With SOGGA11, we obtain for F6FeMg (R-3, #148) (remark: doubtful) a conventional cell volume (hexagonal axes) of 339.5 Å³, a number of formula units Z of 3 and a volume per atom of 14.15 Å³.
Calculations on In2O4W (C2/c, #15) with DFT-PBE yield a cell volume V (28 atoms) of 784.3 Å³.
Calculations on ordered Mg0.5Zn0.5S0.5Se0.5 (R3m, #160) with DFT-PBE yield a unit cell volume (hexagonal axes) of 279.9 Å³, a number of atoms in the cell of 12 and a volume per atom of 23.33 Å³.
With DFT (r2SCAN), we obtain for Au6SiSn2 (P2_1/c, #14) a volume of the unit cell of 363.1 Å³ and a number of formula units Z of 2.
Calculations on Li2Cu2ThSe4 (C2/m) with DFT (r2SCAN) yield a volume of the conventional unit cell (18 atoms) of 394.2 Å³ and a volume per atom of 21.90 Å³.
Calculations on CaGaPt2Si (I4mm, #107) with DFT (r2SCAN) yield a conventional cell volume (Z = 2) of 179.3 Å³ and a volume per atom of 17.93 Å³.
With vdW-DF3-opt1, we obtain for GeHg8 (I4/mmm, #139) a cell volume of 426.4 Å³ and a number of atoms in the cell of 18.
With DFT (r2SCAN), we obtain for Ir3O8Ti (P2, #3) a unit cell volume of 126.0 Å³ and a number of atoms in the cell of 12.
With DFT (r2SCAN), we obtain for Si5P6H2 (I-43m) a conventional cell volume (Z = 4) of 1027 Å³.
With DFT (r2SCAN), we obtain for VNiIr (Cm) a cell volume (12 atoms) of 151.0 Å³.
Calculations on PdPtAgGa (I4/mmm) with WC yield a volume of the unit cell (16 atoms) of 241.6 Å³.
Calculations on gamma-Bi2Pt with PET-MAD-S 1.6 (machine-learned potential) yield a conventional cell volume of 239.1 Å³ and a number of atoms in the cell of 9.
With optPBE-vdW, we obtain for Cl6Na2Os (R-3, #148) a unit cell volume (hexagonal axes, Z = 3) of 653.4 Å³.
With DFT (r2SCAN), we obtain for InNi4Tm (F-43m, #216) a unit cell volume (Z = 4) of 333.1 Å³.
With DFT-PBEsol, we obtain for HfO3Pb (Pnma, #62) a volume of the conventional unit cell (20 atoms) of 272.7 Å³ and a volume per atom of 13.64 Å³.
Calculations on Ge23O48Si (C2, #5) with r2SCANh yield a unit cell volume of 1947 Å³ and a number of atoms in the cell of 144.